With DD-RSH-CAM, we obtain for Mn incorporated on the Zn sublattice (Mn_Zn) in ZnInGaO4 (indium gallium zinc oxide) (#160) a zero phonon line (hole capture at charge 0) of 2.54 eV, a relaxation energy (hole capture at charge 0) of 1.53 eV, a mean phonon energy (hole capture at charge 0) of 54 meV, a lower bound on the Huang Rhys factor (hole capture at charge 0) of 28.5, a classical barrier to nonradiative capture (hole capture at charge 0) of 0.17 eV and an emission peak if radiative (hole capture at charge 0) of 1.01 eV.

Calculations on Ti2Mo5Co (#47) (+3% [100] uniaxial strain, lateral dimensions fixed) with DFT-PBEsol yield a density of states within about 0.2 eV of the Fermi level of 0.797 states/eV per atom, a spin polarisation near the Fermi level of 10.38 %, a largest spin moment on one atom of 0.936 μB, an energy relative to the unstrained cell of 14.58 meV/atom and a uniaxial stress, positive in tension of 10.18 GPa.

With SevenNet-0 (machine-learned potential), we obtain for MnCoB (#46) an elastic Debye temperature of 529.4 K.

Calculations on Zr2PdZn16 (#160) with DFT-r2SCAN (remark: metallic, and in good metals electrons carry most of the heat) yield a bulk over shear modulus of 1.80, a longitudinal sound speed of 5.04 km/s, a transverse sound speed of 2.85 km/s, a mean sound speed of 3.17 km/s, a Debye temperature of 385 K and a minimum lattice thermal conductivity of 1.0 W/(m K).